{"formula": "MgCaGeO4 olivine", "xc": "r²SCAN+U, scaled to measurement", "remark": "relaxed in a mixed state, so perhaps too high", "energy of Mn²⁺'s emission from r2SCAN+U [eV]": 2.03}
{"formula": "Mg4TeSe2S", "sg": "Pmn21", "case": "ion: Mn2+, site: Mg", "xc": "r²SCAN+U, scaled to measurement", "energy of Mn²⁺'s emission from r2SCAN+U [eV]": 2.297}
{"formula": "Mg4CdS5", "sg": "I-4m2", "xc": "r²SCAN+U, scaled to measurement", "energy of Mn²⁺'s emission from r2SCAN+U [eV]": 2.35}